First-principles data

Formula & Space group & Theory & Result \\
\hline
trigonal Fe2NbSb & P3m1 & r2SCAN+rVV10 & unit cell volume 1261 Å³; number of atoms in the cell 80; volume per atom 15.76 Å³ \\
Mg4S2SeTe & P-4m2 & AM05 & volume of the unit cell 213.5 Å³; number of formula units Z 1 \\